Simulation summary

La2PdPt3Ga4 (space group P-4m2)
functional: r2SCAN
bare intraband plasma frequency ħω_p: 4.19 eV
minimum principal-axis bare plasma energy ħω_p,min: 2.53 eV
lowest bulk plasmon energy: 13.39 eV
localized surface plasmon resonance quality factor −ε1/ε2 at 633 nm: 0.51
fraction of incident sunlight absorbed by an opaque specimen: 37 %
daylight transmission at 10 nm thickness: 35 %

Rb2LiAlAs2 (space group Pmmn)
functional: HSE06+D3
formation enthalpy: -0.6 eV atom⁻¹

non-crystalline 49.4TiO₂·12.4La₂O₃·22.5SiO₂·15.7HfO₂
functional: r2SCAN+rVV10
remark: a learned potential made the glass; this method failed its lab check; its conductivities tend to be low
κAF at room temperature: 0.768 W/mK
Dth at room temperature: 0.334 mm²/s

Sc2HfSi2 (space group P4/mbm)
functional: r2SCAN
mean Bader basin volume V_Bader of Sc: 11.6 Å3
mean Bader basin volume V_Bader of Hf: 21.2 Å3
mean Bader basin volume V_Bader of Si: 25.1 Å3

half-Heusler YNiSb(110)/perovskite NdScO₃(100) heterojunction
functional: r2SCAN+rVV10 with HSE06 band edges
remark: 4f levels left out
valence band step from NdScO₃ to YNiSb: 3.66 eV
conduction band step from NdScO₃ to YNiSb: -2.06 eV

lanthanum oxide, oxygen vacancy hopping, hexagonal, 2+ charge state
functional: r2SCAN
remark: not checked against measurements
migration barrier for the second-shortest hop (3.14 Å): 0.50 eV

alpha-zirconium tungstate
functional: PBE+U
bulk modulus: 92 GPa
experimental value: bulk modulus 72.5 GPa (cubic)

TiSe (space group P21/m)
functional: r2SCAN+rVV10
mean Bader basin volume V_Bader of Ti: 11.6 Å3
mean Bader basin volume V_Bader of Se: 25.3 Å3

IrPS (space group P2₁3), substitutional oxygen impurity at the sulfur site (O_S), in the growth that favours it most
functional: r2SCAN with HSE06 band edges
defect formation energy E^f for a mid-gap Fermi level: 0.92 eV

NdB6 (space group Pm-3m)
functional: revPBE+D3
elastic stiffness constant C33: 485 GPa
elastic stiffness constant C44: 70.5 GPa
elastic stiffness constant C66: 70.5 GPa
experimental value: C44 59 GPa (single crystal, 200 K, ultrasonic)

SrOsO3 (space group C2/m)
functional: r2SCAN
abs(m_spin) on Os (SOC): 0.46 Bohr magnetons

Ni₃Cu (space group I4/mmm)
functional: r2SCAN
formation enthalpy: 0.0 eV atom⁻¹

Pnma ZrGe(001) on P21/m Bi2In4S9(101)
functional: r2SCAN+rVV10 with HSE06 band edges
remark: this method failed a lab check: a barrier's change between two metals on one substrate
p-SBH: 1.95 eV

LaZr₈ (space group I4/mmm)
functional: r2SCAN
average Bader charge of La: 0.19 e
average Bader charge of Zr: -0.02 e

Ti₆AuAs₂ (space group P6̄2m)
functional: r2SCAN
average Bader charge of Ti: 1.07 e
average Bader charge of Au: -2.50 e
average Bader charge of As: -1.96 e

AgCoS₂ (space group P6₃/mmc)
functional: r2SCAN
formation enthalpy: -0.4 eV atom⁻¹